DFT results

DFT (r2SCAN) run on Ba2LiAuAs2 in P-6m2, -2% biaxial strain in the (10-10) plane finished: mean atomic volume = 26.6 Å^3/atom
DFT (r2SCAN) run on V2WCr in F-43m finished: average net Bader charge per V atom = 0.57 e, average net Bader charge per W atom = -1.03 e, average net Bader charge per Cr atom = -0.10 e
DFT (r2SCAN) run on orthorhombic intermetallic Sr₂Ir₃In₅ in Cmc2₁ finished: DOS at the Fermi level (SOC included) = 0.50 per eV per atom
DFT (r2SCAN) run on orthorhombic intermetallic MnFe₄ in Fmmm finished: EFG tensor eigenvalue V_zz for Mn = 1.79 ×10²¹ V/m², asymmetry parameter of the electric field gradient at Mn = 0.31, Mn NQCC (absolute value) = 14.3 MHz, frequency of the uppermost Mn NQR line = 4.21 MHz